Computed values

With r2SCAN meta-GGA, we obtain for the (21-31) surface of CrSi2-type WAl2 in P6222 a γ<sub>surf</sub> of 1.88 J m-2.
Calculations on the orthorhombic VB (010)/tetragonal NbPd<sub>3</sub> (001) interface, lattice match 2 with r2SCAN+rVV10 yield a work of separation W<sub>sep</sub> of 4.91 J m-2, a minimum interfacial distance of 2.33 Å and a contact potential V<sub>c</sub> of -1.10 eV.